First-principles data

PtGeS [Pca21] by DFT-PBE -> volume per atom 17.5 Å^3/atom